When Ti$_2$CCl$_2$ [P$\bar{3}$m1] is calculated with r²SCAN+rVV10, the cell volume is 77.05 Å³ and the number of formula units Z is 1.
When ZrV3C4 [Pmmm] is calculated with DFT (r2SCAN), the cell volume is 79.77 Å³ and the number of formula units Z is 1.
We ran DFT (r2SCAN) on Sc3VFe5 [C2/c] and found that its cell volume is 544.0 Å³, its number of formula units Z is 4 and its volume per atom is 15.11 Å³.
We ran DFT (PBEsol) on Li$_4$Zn$_3$ [P6/mmm] and found that its cell volume (Z = 1) is 108.4 Å³.
We ran DFT (r2SCAN) on strontium oxyorthosilicate [P4/ncc] and found that its cell volume (36 atoms) is 522.0 Å³ and its volume per atom is 14.50 Å³.
When rocksalt barium monosulfide is calculated with DFT (PBEsol), the cell volume is 255.0 Å³ and the number of atoms in the cell is 8.
We ran PBE+D3(BJ) on BiSbSe3 [P2/m] and found that its cell volume (Z = 2) is 271.7 Å³.
When TiAgGa$_2$ [P4/mmm] is calculated with OFR2, the cell volume is 62.32 Å³ and the number of formula units Z is 1.
When strontium hafnium oxide [R3m] is calculated with PET-OMAD-S (machine-learned potential), the cell volume (hexagonal axes, 15 atoms) is 206.6 Å³.
When hcp La [P63/mmc] is calculated with AM05, the cell volume is 70.17 Å³ and the number of atoms in the cell is 2.
When GeSiB$_{31}$As$_{31}$ [R3m] is calculated with hybrid DFT (HSE06), the cell volume (hexagonal axes, 192 atoms) is 2650 Å³ and the volume per atom is 13.80 Å³.
We ran MACE-MPA-0 (machine-learned potential) on Ag$_6$AsPS$_8$ [Pm] and found that its cell volume (16 atoms) is 365.6 Å³.
We ran DFT (r2SCAN) on ordered In$_{0.5}$Ga$_{0.5}$P$_{0.25}$Sb$_{0.75}$ [R3m] and found that its cell volume (hexagonal axes, 48 atoms) is 1425 Å³.
When MgZnSiO$_4$ [Imma] is calculated with SevenNet-0 (machine-learned potential), the cell volume is 276.5 Å³, the number of atoms in the cell is 28 and the volume per atom is 9.874 Å³.
When Zn$_4$HfSnO$_8$ [F$\bar{4}$3m] is calculated with DFT (PBE), the cell volume (56 atoms) is 673.9 Å³.
When CoMoSe$_4$ [Cm] is calculated with r²SCAN+rVV10, the cell volume (72 atoms) is 1417 Å³ and the volume per atom is 19.68 Å³.